First-principles data

Within HSE06 hybrid DFT, ZnSi₅P (P-3m1, trigonal) is found to have a calculated band gap of 0.61 eV.
K₂AgAlH₆ (I4/mmm, tetragonal) was studied in r2SCAN meta-GGA, where its energy above hull equals 63 meV/atom, its cohesive energy equals 2.41 eV/atom and its density equals 2.90 g/cm³.